Computed values

Compound	Symmetry	Method	Remark	Net magnetic moment [μB per atom]
CaRuIr	Imma, no. 74	r²SCAN	-	0.4
Mn2CoMg	F-43m	DFT-LDA	not the ground state; doubtful	0.3
FeCo<sub>2</sub>NiN	P4/mmm, no. 123	r²SCAN	-	1.3
6H-perovskite Ba<sub>3</sub>CdRu<sub>2</sub>O<sub>9</sub>	-	r²SCAN	-	0.0
FrPu<sub>2</sub>Cl<sub>7</sub>	Cmmm, no. 65	r²SCAN+U	-	0.0
UIrPt4	F-43m	r²SCAN	-	0.0
Ta<sub>2</sub>CN	P6<sub>3</sub>/mmc, no. 194	r²SCAN	-	0.0
CsSrBi	Pnma, no. 62	r²SCAN+rVV10	-	0.0
TaCo<sub>5</sub>Ga<sub>4</sub>	P4/mmm, no. 123	r²SCAN	-	0.0
Sc<sub>3</sub>Mg<sub>2</sub>Al	P4/mmm, no. 123	r²SCAN	-	0.1
NpNi	Fd-3m, no. 227	r²SCAN	-	0.0
FeIr9Cu2	P4/mmm	GGA-PBEsol	doubtful	0.2